formula	symmetry	method	result
Ta2Ti3Ni	R-3m	r2SCAN meta-GGA	unit cell volume (hexagonal axes, Z = 3) 291.0 Å³
Ga2TeSe	R3m	PBE+D3(BJ)	unit cell volume (hexagonal axes, 12 atoms) 326.5 Å³
Ga3Pd2RhLa3	P-62m, #189	DFT (PBEsol)	unit-cell volume 185.6 Å³; number of atoms in the cell 9
PbCaSr2Se4	P4/mmm, #123	r²SCAN+rVV10	cell volume (8 atoms) 232.1 Å³
TiW4	R-3m	EAM (force field)	volume of the unit cell (hexagonal axes, Z = 3) 243.8 Å³
SnIrEu2	R3m, #160	r2SCAN meta-GGA	unit-cell volume (hexagonal axes) 307.4 Å³; number of formula units Z 3
NiSi2	Fm-3m	r2SCAN meta-GGA	unit cell volume (Z = 4) 155.8 Å³; volume per atom 12.98 Å³
Cu16Ta4CdMg3	P-43m, #215	PET-OMAD-S (machine-learned potential)	unit cell volume 320.9 Å³; number of formula units Z 1